Formula; Symmetry; Theory; Result
tetragonal PdZn3; I4/mmm; PBEsol; "unit-cell volume 218.5 Å³; number of formula units Z 4"
Ge7C9; P3m1; PET-OMat-S (machine-learned potential); unit-cell volume (Z = 1) 186.0 Å³
tetragonal NiP8; I-4; r2SCAN; unit-cell volume (Z = 2) 314.5 Å³
cubic CsPbCl3; -; MACE-MPA-0 (machine-learned potential); unit-cell volume (Z = 1) 190.3 Å³